Computed values

At the r²SCAN level, Cs₂NaFeBr₆ (Fm3̄m) (remark: not the ground state; doubtful) shows a hole mass (harmonic mean over directions) of 1.202 m_e.

At the rVV10 level, β-SnSe (biaxial ε∥ = +3%, (001) plane) shows a hole mass (harmonic mean over directions) of 0.135 m_e, an energy relative to the unstrained cell of 8.381 meV/atom and a mean in-plane stress, positive in tension of 1.498 GPa. Experimentally, unstrained SnSe (orthorhombic, distorted NaCl, Pnma) has a hole mass of 0.15 m_e.